Simulation summary

Calculations on Mg2PbGePAs3 (P1) (on the lattice of Mg2SnPbPAs3) with DFT-HSE06 yield a lowest optical-branch frequency at the BZ center (negative for an imaginary mode) of 69.33 cm⁻¹.

Calculations on TiSiC2 (Pmc2_1, orthorhombic) with DFT-PBEsol (remark: doubtful: it relaxed to a cell whose proportions differ from the given one's by over 8%) yield a lowest optical-branch frequency at the BZ center (negative for an imaginary mode) of 126.1 cm⁻¹.

Calculations on InAu2AsS4 (P1, triclinic) (6 GPa) with DFT-r2SCAN yield a lowest optical-branch frequency at the BZ center (negative for an imaginary mode) of 47.27 cm⁻¹.

With r²SCAN+rVV10, we obtain for GeZr2S3Se3 (P3m1, trigonal) ((10-10) plane strained biaxially by +1.5%, remaining dimensions unchanged) a lowest optical-branch frequency at the BZ center (negative for an imaginary mode) of 19.31 cm⁻¹.

Calculations on In4AsP2Te (Cmmm, orthorhombic) with MACE-MPA-0 (machine-learned potential) yield a lowest optical-branch frequency at the BZ center (negative for an imaginary mode) of -36.00 cm⁻¹.

Calculations on CdY4Se7 (Cm, monoclinic) with DFT-r2SCAN yield a lowest optical-branch frequency at the BZ center (negative for an imaginary mode) of 43.40 cm⁻¹, a mean electronic dielectric constant ε∞ of 7.620 and a directionally averaged long-wavelength refractive index of 2.760.

With DFT-HSE06, we obtain for wurtzite cadmium oxide a lowest optical-branch frequency at the BZ center (negative for an imaginary mode) of 62.68 cm⁻¹.

With r²SCAN+D3(BJ), we obtain for ZrO2 (R-3m) a lowest optical-branch frequency at the BZ center (negative for an imaginary mode) of 28.33 cm⁻¹.

With DFT (LDA), we obtain for YFBr2 (P6_3/mmc, hexagonal) a lowest optical-branch frequency at the BZ center (negative for an imaginary mode) of -36.03 cm⁻¹.

Calculations on CH7Ga3O (P-1, triclinic) (1.5 GPa) with r²SCAN+D3(BJ) yield a lowest optical-branch frequency at the BZ center (negative for an imaginary mode) of 33.07 cm⁻¹.

With DFT (LDA), we obtain for KHSe (R3m, rhombohedral) a lowest optical-branch frequency at the BZ center (negative for an imaginary mode) of 103.4 cm⁻¹.

Calculations on Ba2Sr2AsSbCl2 (P2/m, monoclinic) with DFT-HSE06 yield a lowest optical-branch frequency at the BZ center (negative for an imaginary mode) of -44.70 cm⁻¹.

With DFT-HSE06, we obtain for bismuth oxytelluride (I4/mmm, tetragonal) a lowest optical-branch frequency at the BZ center (negative for an imaginary mode) of 25.54 cm⁻¹.

With r²SCAN+D3(BJ), we obtain for Pt2SSe3 (Cm, monoclinic) a lowest optical-branch frequency at the BZ center (negative for an imaginary mode) of 92.06 cm⁻¹.

Calculations on Ni4ZnCuAl2 (Cmmm, orthorhombic) with DFT-r2SCAN yield a lowest optical-branch frequency at the BZ center (negative for an imaginary mode) of 85.73 cm⁻¹.

Calculations on CrB-type YGe (Cmcm) (-1.2% uniaxial strain along [100]) with PET-OMat-S (machine-learned potential) yield a lowest optical-branch frequency at the BZ center (negative for an imaginary mode) of 100.7 cm⁻¹.

Calculations on Cr3MnSn2 (P4mm) with DFT-PBEsol yield a lowest optical-branch frequency at the BZ center (negative for an imaginary mode) of 99.41 cm⁻¹.

With DFT-r2SCAN, we obtain for Ti3Ga5 (Pmmm) a lowest optical-branch frequency at the BZ center (negative for an imaginary mode) of 107.3 cm⁻¹.

Calculations on Heusler TiFe2Ge with MACE-MPA-0 (machine-learned potential) yield a lowest optical-branch frequency at the BZ center (negative for an imaginary mode) of 239.3 cm⁻¹.

With PET-MAD-S 1.6 (machine-learned potential), we obtain for IrRhZnSi (F-43m, cubic) a lowest optical-branch frequency at the BZ center (negative for an imaginary mode) of 171.1 cm⁻¹.

Calculations on SrIrGe2 (R-3m, rhombohedral) (under biaxial strain of +0.75% in the (0001) plane) with DFT-PBEsol yield a lowest optical-branch frequency at the BZ center (negative for an imaginary mode) of 70.62 cm⁻¹.

Calculations on Ti6CoPd (I4/mmm, tetragonal) with DFT-PBEsol yield a lowest optical-branch frequency at the BZ center (negative for an imaginary mode) of 115.0 cm⁻¹.

Calculations on Cu3AsS4 (P-43m, cubic) with PET-MAD-S 1.6 (machine-learned potential) yield a lowest optical-branch frequency at the BZ center (negative for an imaginary mode) of 84.28 cm⁻¹.

Calculations on Cu2HgSiS4 (I-42m, tetragonal) with PET-MAD-S 1.6 (machine-learned potential) yield a lowest optical-branch frequency at the BZ center (negative for an imaginary mode) of 44.18 cm⁻¹, an isotropic average of the lattice thermal conductivity tensor at 300 K of 1.243 W/mK, a phonon thermal conductivity perpendicular to the c-axis at 300 K of 1.399 W/mK, a κph ∥ c at 300 K of 0.931 W/mK and a directionally averaged lattice thermal conductivity at 300 K without isotope scattering of 1.248 W/mK.

Calculations on NbCu2 (P6/mmm, hexagonal) (12 GPa) with DFT-r2SCAN (remark: doubtful) yield a lowest optical-branch frequency at the BZ center (negative for an imaginary mode) of 111.7 cm⁻¹.

With r²SCAN+rVV10, we obtain for Te2O2I7Br (P1, triclinic) a lowest optical-branch frequency at the BZ center (negative for an imaginary mode) of 14.58 cm⁻¹.

With SevenNet-l3i5 (machine-learned potential), we obtain for SrAu2AgAl2 (P-3m1, trigonal) a lowest optical-branch frequency at the BZ center (negative for an imaginary mode) of 50.18 cm⁻¹.

Calculations on PdSi (P4/nmm) with DFT-HSE06 yield a lowest optical-branch frequency at the BZ center (negative for an imaginary mode) of 139.1 cm⁻¹.

With DFT-PBEsol, we obtain for TiAuIn (F-43m) a lowest optical-branch frequency at the BZ center (negative for an imaginary mode) of 167.4 cm⁻¹ and a double refraction (ne − no) of 0.000.

Calculations on Ta2VRh (P4/mmm, tetragonal) with DFT-PBEsol yield a lowest optical-branch frequency at the BZ center (negative for an imaginary mode) of 104.0 cm⁻¹, a ρph(300 K) in the ab plane of 27.65 micro-ohm cm, a phonon-limited resistivity along the c axis at 300 K of 46.77 micro-ohm cm, a dimensionless electron–phonon coupling λel-ph of 0.591 and an electronic mean free path at T = 300 K of 3.680 nm.

With DFT-r2SCAN, we obtain for platinum disulfide (Fd-3m, cubic) a lowest optical-branch frequency at the BZ center (negative for an imaginary mode) of 94.41 cm⁻¹.

With DFT-PBEsol, we obtain for vacancy-ordered double perovskite cesium hexachloroplatinate (3 GPa) a lowest optical-branch frequency at the BZ center (negative for an imaginary mode) of 61.42 cm⁻¹, an isotropic average of the lattice thermal conductivity tensor at 300 K of 1.433 W/mK and a directionally averaged lattice thermal conductivity at 300 K without isotope scattering of 1.454 W/mK.